{"formula": "tetragonal Fr2MoOI5", "sg": "I4mm", "case": "-4.5% [110] uniaxial strain", "xc": "PBEsol+U", "remark": "not the ground state", "net magnetization [μB/atom]": 0.11}
{"formula": "tetragonal Fe7Ir", "sg": "I4/mmm", "xc": "r²SCAN", "net magnetization [μB/atom]": 2.50}
{"formula": "monoclinic LaMoO4", "sg": "P2_1/c", "xc": "r²SCAN", "net magnetization [μB/atom]": 0.00}
{"formula": "orthorhombic CrPd3Rh5", "sg": "Imm2", "xc": "r²SCAN", "remark": "doubtful", "net magnetization [μB/atom]": 0.11}
{"formula": "orthorhombic Pu3O8", "sg": "Cmc2_1", "xc": "r²SCAN+U", "net magnetization [μB/atom]": 0.00}
{"formula": "tetragonal MnPd", "sg": "P4/mmm", "case": "ε_biax = +1% in the (001) plane", "xc": "EV93", "remark": "not the ground state", "net magnetization [μB/atom]": 2.22}
{"formula": "orthorhombic V2NiPt8", "sg": "Immm", "xc": "r²SCAN", "net magnetization [μB/atom]": 0.06}
{"formula": "cubic HoRh", "sg": "Pm-3m", "xc": "HSEsol", "remark": "4f moments left out", "net magnetization [μB/atom]": 0.00}